Computed values

compound, symmetry, method, result
rhombohedral Tl4Ce3InS8, R-3m, r2SCAN+rVV10, "cell volume (hexagonal axes, Z = 3) 1300 Å³"
orthorhombic CoTaTe4, Pmn21, r2SCAN+rVV10, cell volume (Z = 4) 612.5 Å³; volume per atom 25.52 Å³